## KCoGeO4 in Pna21
PBE+U results
net magnetic moment: 0.00 μB/formula unit